First-principles data

## tetragonal CaScPt$_{2}$Al (I-4m2), neutral vacant Al site, 45-atom simulation cell
HSE03 results
electronic density of states near the Fermi level (within about 0.4 eV): 0.461 states/eV per atom

## BaNiO2 (Cmcm), at 600 K
r2SCAN+U results
lattice thermal conductivity: 3.0 W/mK
phonon thermal conductivity of the isotopically pure crystal: 3.0 W/mK
lattice thermal conductivity including grain-boundary scattering (100 nm grains): 2.8 W/mK
phonon thermal diffusivity: 1.2 mm²/s
volumetric heat capacity at constant volume: 2.49 MJ/(m³ K)
heat-capacity-weighted anharmonic phonon linewidth as a percentage of frequency: 4.9